Calculated properties

compound  space group  functional  width of hyperbolic range [eV]  mean interband ε2 from 800 to 2500 nm
La3MgRh  C2/m  r2SCAN meta-GGA  0.00  42